Simulation summary

SrLaFe2O6 (space group No. 11) | r2SCAN+U | volume 11.8 Å³ per atom